First-principles data

compound & case & functional & Sommerfeld coefficient [mJ/(mol K²)] \\
\hline
MnSi$_{2}$ & (001) slab, ~15 Å thick, outermost Si replaced by Sn & PBEsol+DMFT & 13.890 \\